hexagonal WSe2 (P-6m2, No. 187) was studied in DFT-LDA, where its volume of the unit cell equals 64.96 Å³ and its number of atoms in the cell equals 3.
Within r2SCAN meta-GGA, orthorhombic SrLaCuS3 (Cmcm, No. 63) is found to have a cell volume of 570.8 Å³ and a number of formula units Z of 4.
Within r2SCAN+D3(BJ), TiMo2S4Te2 (P3m1) is found to have a unit cell volume of 190.4 Å³ and a number of formula units Z of 1.
Within r2SCAN+rVV10, rhombohedral PbZrO3 (R-3, No. 148) is found to have a cell volume (hexagonal axes, Z = 6) of 492.9 Å³ and a volume per atom of 16.43 Å³.
monoclinic TaWS2Se2 (Cm, No. 8) was studied in rVV10, where its cell volume V (12 atoms) equals 247.0 Å³.
monoclinic ZrSiN2O (Cc, No. 9) was studied in DFT (PBE), where its volume of the unit cell equals 313.0 Å³ and its number of formula units Z equals 4.
Within r2SCAN meta-GGA, cubic Cr6AlGe (Pm-3, No. 200) is found to have a volume of the conventional unit cell (Z = 1) of 93.83 Å³.
CsBa4Nb5WO20 (Pmmm) was studied in r2SCAN meta-GGA, where its unit cell volume (31 atoms) equals 516.8 Å³ and its volume per atom equals 16.67 Å³.